When PbIrCl₆ (lead iridium chloride) [P1̄] is calculated with r2SCAN+rVV10, the energy of formation is -0.98 eV per atom.
We ran rVV10 on C4 Nb1 Si2 Ta1 [P3m1] (remark: doubtful: it includes the strain energy of another functional's geometry) and found that its energy of formation is 0.02 eV per atom.
We ran DFT-r2SCAN on SrCu₂O₃ (strontium copper oxide) [Cmmm] and found that its energy of formation is -1.54 eV per atom.
When Pb1 Po3 Sn2 [Immm] is calculated with r2SCAN+rVV10, the energy of formation is -0.20 eV per atom.
We ran revPBE+D3 on Cr1 Na1 O6 Si2 [C2/c] and found that its energy of formation is -2.43 eV per atom.
When Zr₂TaTc₄C₃ (zirconium tantalum technetium carbide) [I4/mmm] is calculated with DFT-r2SCAN, the energy of formation is -0.49 eV per atom.
We ran RPA@r2SCAN on HfW [Fd-3m] and found that its energy of formation is 0.18 eV per atom.
When CaCuCo2F8 [Cmmm] is calculated with r2SCAN+U, the energy of formation is -2.66 eV per atom.